Computed values

As2 Fe1 Zr1 (space group P4/nmm) was studied in r2SCAN, where its elastic constant (C11) equals 190 GPa, its elastic constant (C12) equals 118 GPa, its elastic constant (C13) equals 80.0 GPa, its elastic constant (C33) equals 189 GPa, its elastic constant (C44) equals 53.2 GPa and its elastic constant (C66) equals 88.7 GPa.

Within r2SCAN, As4 Hf1 Ni1 Pd3 Ti2 (space group Pm) is found to have an elastic constant (C46) of 1.9 GPa.